First-principles data

compound, space group, system, method, out-of-plane strain ε_⊥ for the (110) orientation [%]
YScAu2Cd2, P4/mmm, -1.5% biaxial strain in the (110) plane, DFT-r2SCAN, 1.097
Sc2Pd2Pb, P4/mbm, +3% biaxial strain in the (110) plane, DFT-r2SCAN, -2.975